1. Ti3Nb2Al2C3 (R-3m), neutral Nb-on-Al antisite, 40-atom cell: DFT (r2SCAN) mean radial displacement of the defect's first coordination shell (positive outward) 0.014 angstrom, displacement d_max of the most displaced host atom 0.057 angstrom
2. P63/mmc Hf(0001) on P63/mmc Mg(0001): r2SCAN+rVV10 interface separation energy 2.70 J/m², minimum interfacial distance 3.18 angstrom, contact potential 0.787 eV
3. K2Na3Pb (R-3m): DFT (r2SCAN) optical dielectric constant (real part, 633 nm) -7.0, imaginary dielectric function ε_2(633 nm) 9.3
4. Ir2CuInB (P4/mmm): DFT (r2SCAN) Drude plasma frequency 4.64 eV, RMS Fermi velocity 7.90 ×10⁵ m/s, product of electrical resistivity ρ and carrier mean free path λ 18.8 ×10⁻¹⁶ Ω m², plasma frequency along the direction where it is lowest 3.83 eV, maximum plasma energy ħω_p 5.94 eV, product of bulk resistivity and mean free path (ρ_0λ) along the optimal axis 12.0 ×10⁻¹⁶ Ω m²
5. AsVO4 (I41/amd): rSCAN reciprocal of the direction-averaged inverse hole effective mass 0.526 m_e
6. ZrCrSb (Pnma, No. 62): DFT (PBEsol) Debye temperature from elastic constants 328.2 K
7. Li3LaAs2 (P-3m1, No. 164): DFT (r2SCAN) volume 19.3 Å^3/atom
8. CdIrBr6 (C2/m, No. 12): r2SCAN+rVV10 m_e* along b 4.7 m_e, effective electron mass in the a direction 6.5 m_e
9. Ce2ZnZr5N10 (Cm, No. 8), (001) surface plane: DFT (r2SCAN) surface formation energy 1.39 J/m²
10. ScNbO4 (C2/c, No. 15): DFT (r2SCAN) energy gain upon hole self-trapping 0.429 eV, hole polaron level depth (ε_pol − E_VBM) 1.67 eV
11. HfTi2AuN (P4/mmm, No. 123): DFT (r2SCAN) ratio of absorption cross-section to particle volume for a small sphere suspended in water at wavelengths of 400 to 700 nm 15 μm²/μm³, ratio of absorption cross-section to particle volume for a small sphere suspended in water at wavelengths of 700 to 1350 nm 4.4 μm²/μm³
12. CsRb2SbBr6 (P21/c, No. 14): r2SCAN+rVV10 E_f -1.48 eV/atom